Calculated properties

Task: estimate the r²SCAN+U+rVV10 result for orthorhombic vanadium difluoride (VF<sub>2</sub>) in No. 18.
Answer: volume of the conventional unit cell 216.9 Å³, number of atoms in the cell 18 and volume per atom 12.05 Å³

Task: estimate the r²SCAN result for trigonal Cd1 Mg1 S2 in No. 156.
Answer: volume of the conventional unit cell (4 atoms) 96.14 Å³

Q: What does r²SCAN+rVV10 give for orthorhombic Al2 Cs1 K1 O4 in No. 61?
A: The volume of the conventional unit cell is 986.2 Å³, the number of formula units Z is 8 and the volume per atom is 15.41 Å³.

Q: What does MACE-MPA-0+D3(BJ) (machine-learned potential) give for hexagonal magnesium sulphide (MgS) in No. 186?
A: The volume of the conventional unit cell is 358.2 Å³, the number of formula units Z is 8 and the volume per atom is 22.38 Å³.

Task: estimate the AM05 result for VTi2Si2C5 in P3m1.
Answer: volume of the conventional unit cell 114.9 Å³, number of atoms in the cell 10 and volume per atom 11.49 Å³

Task: estimate the r²SCAN result for cubic Cu1 S8 Sc5 in No. 216.
Answer: volume of the conventional unit cell (56 atoms) 1186 Å³

Q: What does r²SCAN give for orthorhombic Hg1 In4 Na1 in No. 65?
A: The volume of the conventional unit cell (12 atoms) is 305.3 Å³.

Q: What does r²SCAN give for tetragonal Mo1 Pt2 Ru4 Ta1 in No. 139?
A: The volume of the conventional unit cell is 232.5 Å³, the number of atoms in the cell is 16 and the volume per atom is 14.53 Å³.

Task: estimate the GGA-PBEsol result for LiNiOS in P3m1.
Answer: volume of the conventional unit cell (4 atoms) 44.31 Å³

Task: estimate the r²SCAN result for orthorhombic O4 Pb1 Sr3 in No. 31.
Answer: volume of the conventional unit cell (16 atoms) 279.4 Å³

Q: What does r²SCAN+D4 give for rhombohedral caesium iodate (CsIO<sub>3</sub>) in No. 160?
A: The volume of the conventional unit cell (hexagonal axes, 15 atoms) is 303.3 Å³.

Q: What does GGA-PBEsol give for orthorhombic Fe5 Mn2 Pt1 in No. 38?
A: The volume of the conventional unit cell (Z = 2) is 186.1 Å³.

Task: estimate the r²SCAN result for cubic Co2 Sc1 Ti1 in No. 225.
Answer: volume of the conventional unit cell (Z = 4) 229.6 Å³ and volume per atom 14.35 Å³

Task: estimate the r²SCAN result for monoclinic Al5 Ru2 Si1 Ti1 in No. 5.
Answer: volume of the conventional unit cell 256.1 Å³, number of atoms in the cell 18 and volume per atom 14.23 Å³

Task: estimate the rigid-ion Morse (force field) result for tetragonal Al2 O6 Sn1 Sr1 in No. 123.
Answer: volume of the conventional unit cell (10 atoms) 103.6 Å³ and volume per atom 10.36 Å³

Q: What does GGA-PBE give for cubic I4 K1 Rb3 in No. 221?
A: The volume of the conventional unit cell is 411.6 Å³ and the number of formula units Z is 1.